Calculations on Pb4H6Cl10Si4 [P-1, no. 2] with rVV10 yield a polycrystalline shear modulus in the Voigt-Reuss-Hill approximation of 4.81 GPa, an E_VRH of 12.30 GPa and a Poisson's ratio (Hill) of 0.279.
Calculations on Mn2Zn3Al3 [Pmmm, no. 47] with PET-OMat-S (machine-learned potential) yield a polycrystalline shear modulus in the Voigt-Reuss-Hill approximation of 57.94 GPa, an E_VRH of 144.6 GPa, a Poisson's ratio (Hill) of 0.248, a vL (polycrystal) of 5.468 km s⁻¹, a polycrystalline shear wave velocity of 3.167 km s⁻¹ and a θD^el of 435.2 K.
Calculations on SrSnSe2 [Pmc21, no. 26] with MACE-MPA-0 (machine-learned potential) yield a polycrystalline shear modulus in the Voigt-Reuss-Hill approximation of 16.77 GPa, an E_VRH of 43.14 GPa, an E − E(Cm) of -0.820 meV atom⁻¹, a Poisson's ratio (Hill) of 0.286, a vL (polycrystal) of 3.345 km s⁻¹ and a polycrystalline shear wave velocity of 1.831 km s⁻¹.
With MACE-MPA-0 (machine-learned potential), we obtain for InSbSe2 [P4/mmm, no. 123] a polycrystalline shear modulus in the Voigt-Reuss-Hill approximation of 13.37 GPa, an E_VRH of 36.18 GPa, a second-order elastic constant C11 of 60.30 GPa, a second-order elastic constant C12 of 50.53 GPa, a second-order elastic constant C13 of 15.05 GPa and a second-order elastic constant C33 of 88.37 GPa.
Calculations on Nb4Ni [Fmmm, no. 69] with MACE-MPA-0 (machine-learned potential) yield a polycrystalline shear modulus in the Voigt-Reuss-Hill approximation of 41.29 GPa, an E_VRH of 115.3 GPa, a Poisson's ratio (Hill) of 0.396, a vL (polycrystal) of 5.298 km s⁻¹, a polycrystalline shear wave velocity of 2.196 km s⁻¹ and a θD^el of 289.4 K.
Calculations on Fe2CoNi [P4/mmm, no. 123] (fixed Fe2NiPt cell) with EAM (force field) yield a polycrystalline shear modulus in the Voigt-Reuss-Hill approximation of 39.45 GPa, an E_VRH of 107.0 GPa, a second-order elastic constant C11 of 137.2 GPa, a second-order elastic constant C12 of 122.5 GPa, a second-order elastic constant C13 of 109.4 GPa and a second-order elastic constant C33 of 155.3 GPa.
Calculations on IrRuRh4Ni2Al8 [Imm2, no. 44] with MACE-MPA-0 (machine-learned potential) yield a polycrystalline shear modulus in the Voigt-Reuss-Hill approximation of 95.39 GPa, an E_VRH of 246.9 GPa, an ω_max(Γ) of the simulation cell of 388.9 1/cm, a RuRh2NiAl4–IrRh2NiAl4 mixing energy (Amm2 endmembers as reference) of -2.327 meV atom⁻¹, a Poisson's ratio (Hill) of 0.294 and a vL (polycrystal) of 6.342 km s⁻¹.
With PET-MAD-S 1.6 (machine-learned potential), we obtain for Pb3Sn2S3Se2 [R3m, no. 160] a polycrystalline shear modulus in the Voigt-Reuss-Hill approximation of 25.16 GPa, an E_VRH of 65.04 GPa, a second-order elastic constant C11 of 84.55 GPa, a second-order elastic constant C12 of 31.41 GPa, a second-order elastic constant C13 of 41.74 GPa and a second-order elastic constant C33 of 72.00 GPa.
With r2SCAN, we obtain for ordered Cd0.25Zn0.75S0.75Se0.25 [Cm, no. 8] (fixed MgZn3S3Se cell) a polycrystalline shear modulus in the Voigt-Reuss-Hill approximation of 26.95 GPa, an E_VRH of 72.54 GPa, a Poisson's ratio (Hill) of 0.346, a vL (polycrystal) of 4.894 km s⁻¹ and a polycrystalline shear wave velocity of 2.376 km s⁻¹.
Calculations on Fe4CoPb2 [R-3m, no. 166] with MACE-MPA-0 (machine-learned potential) yield a polycrystalline shear modulus in the Voigt-Reuss-Hill approximation of 22.61 GPa, an E_VRH of 63.54 GPa, a second-order elastic constant C11 of 191.5 GPa, a second-order elastic constant C12 of 100.7 GPa, a second-order elastic constant C13 of 85.86 GPa and a second-order elastic constant C33 of 118.9 GPa.
Calculations on ordered Hg0.4Zn0.6S0.6Te0.4 [R3m, no. 160] with MACE-MPA-0 (machine-learned potential) yield a polycrystalline shear modulus in the Voigt-Reuss-Hill approximation of 17.46 GPa, an E_VRH of 46.51 GPa, a second-order elastic constant C11 of 67.65 GPa, a second-order elastic constant C12 of 35.63 GPa, a second-order elastic constant C13 of 28.65 GPa and a second-order elastic constant C33 of 95.78 GPa.
With PET-OMAD-S (machine-learned potential), we obtain for Cd2Zn4Se3S3 [P1, no. 1] a polycrystalline shear modulus in the Voigt-Reuss-Hill approximation of 24.85 GPa, an E_VRH of 65.98 GPa, a Poisson's ratio (Hill) of 0.328, a vL (polycrystal) of 4.375 km s⁻¹, a polycrystalline shear wave velocity of 2.216 km s⁻¹ and a θD^el of 262.3 K.
With PBEsol, we obtain for Ga2AlBSb4 [P-42m, no. 111] a polycrystalline shear modulus in the Voigt-Reuss-Hill approximation of 35.85 GPa, an E_VRH of 90.00 GPa, a second-order elastic constant C11 of 98.14 GPa, a second-order elastic constant C12 of 44.07 GPa, a second-order elastic constant C13 of 43.70 GPa and a second-order elastic constant C33 of 92.13 GPa.
With PET-OMat-S (machine-learned potential), we obtain for V4CrMn [P4/mmm] a polycrystalline shear modulus in the Voigt-Reuss-Hill approximation of 58.81 GPa, an E_VRH of 161.0 GPa, a second-order elastic constant C11 of 349.5 GPa, a second-order elastic constant C12 of 134.5 GPa, a second-order elastic constant C13 of 135.6 GPa and a second-order elastic constant C33 of 331.6 GPa.
With PET-OMat-S (machine-learned potential), we obtain for PdNi2AgIn2 [Cmmm] a polycrystalline shear modulus in the Voigt-Reuss-Hill approximation of 34.44 GPa, an E_VRH of 92.25 GPa, a Poisson's ratio (Hill) of 0.339, a vL (polycrystal) of 4.098 km s⁻¹, a polycrystalline shear wave velocity of 2.020 km s⁻¹ and a θD^el of 255.7 K.
Calculations on CsRb2MgBr5 [Immm] with PBEsol yield a polycrystalline shear modulus in the Voigt-Reuss-Hill approximation of 7.57 GPa, an E_VRH of 19.69 GPa, a Poisson's ratio (Hill) of 0.300, a vL (polycrystal) of 2.668 km s⁻¹ and a polycrystalline shear wave velocity of 1.426 km s⁻¹.